When BeZnSi2P4 [I-4] is calculated with hybrid DFT (HSE06), the net magnetic moment μ is 0.00 μB/atom.

We ran hybrid DFT (HSE06) on LiBaLaWO₆ [Pc, No. 7] and found that its computed band gap is 4.72 eV.

When BaPdGa6 [P4/mmm] is calculated with DFT (r2SCAN) (remark: doubtful), the DOS within ~0.2 eV of E_F is 0.327 states/eV per atom.

When Rh₂In₂Ga [Immm, No. 71] is calculated with DFT (r2SCAN), the average QTAIM charge of Rh is -0.84 e, the average QTAIM charge of In is 0.61 e and the average QTAIM charge of Ga is 0.47 e.